Computed values

[DFT (r2SCAN)] Cs3AgGe4 [Pmmn]: calculated gap's slope with the logarithm of the volume = 0.66 eV, gap's slope with pressure = -40.4 meV per GPa, calculated least direct gap's slope with the logarithm of the volume = 0.55 eV
[DFT (r2SCAN)] orthorhombic magnesium silicon nitride: calculated gap's slope with the logarithm of the volume = -9.45 eV, gap's slope with pressure = 50.7 meV per GPa, calculated least direct gap's slope with the logarithm of the volume = -9.88 eV
[DFT (r2SCAN)] half-Heusler TiCoAs: calculated gap's slope with the logarithm of the volume = -1.73 eV, gap's slope with pressure = 9.8 meV per GPa, calculated least direct gap's slope with the logarithm of the volume = -2.71 eV